Task: estimate the ab initio molecular dynamics (r²SCAN, at a learned potential's melting point) result for BaZn (space group Pm-3m).
Answer: AIMD crystal volume at the calculated melting temperature 35.17 Å3/atom